Crystal, Symmetry, Functional, Remark, Result
Ir3Hf2Li3B, R3m, DFT-PBEsol, -, "cell volume (hexagonal axes, Z = 3) 365.4 Å³"
V2AsSe, P-6m2, DFT-r2SCAN, -, cell volume 70.24 Å³; number of formula units Z 1
Mo4Ta2CN5, P3m1, PET-OMat-S (machine-learned potential), -, cell volume 125.3 Å³; number of formula units Z 1; volume per atom 10.44 Å³
ZrGeO4, Pmmn, DFT (LDA), -, cell volume 122.7 Å³; number of atoms in the cell 12; volume per atom 10.23 Å³
LiMgPO4, Pnma, DFT-PBE, -, cell volume 290.1 Å³; number of atoms in the cell 28
Ca3SiO, R-3, DFT-HSE06, -, cell volume (hexagonal axes) 700.8 Å³; number of atoms in the cell 30; volume per atom 23.36 Å³
AlSb, F-43m, DFT-r2SCAN, -, cell volume 235.7 Å³; number of formula units Z 4
rock salt ZrN, Fm-3m, DFT-r2SCAN, -, cell volume (8 atoms) 96.45 Å³
NiSr2O3Br, P4/nmm, PET-OMat-S (machine-learned potential), -, cell volume (14 atoms) 251.4 Å³; volume per atom 17.96 Å³
FeMoO3, C2/m, r2SCANh, -, cell volume (20 atoms) 225.6 Å³
Zn2K2O3, P21/c, DFT-r2SCAN, -, cell volume (14 atoms) 207.1 Å³
Nd2PrRb3S6, C2/m, r2SCAN+rVV10, -, cell volume (Z = 2) 701.3 Å³; volume per atom 29.22 Å³
ullmannite-type BiIrSe, -, PET-OMAD-S+D3(BJ) (machine-learned potential), -, cell volume (Z = 4) 241.5 Å³
Co2Mg2Sc7, Imm2, DFT-r2SCAN, -, cell volume 482.2 Å³; number of formula units Z 2; volume per atom 21.92 Å³
TaCuSrS4, P21/m, DFT-HSE06, -, cell volume 384.5 Å³; number of atoms in the cell 14
BiMn3I3, Pm, DFT-HSE06, not the ground state; doubtful: it relaxed to a cell whose proportions differ from the given one's by over 8%, cell volume 282.7 Å³; number of atoms in the cell 7